When Mn1 O5 Si1 Sr1 [No. 62] is calculated with r²SCAN+U, the volume of the conventional unit cell (32 atoms) is 345.9 Å³.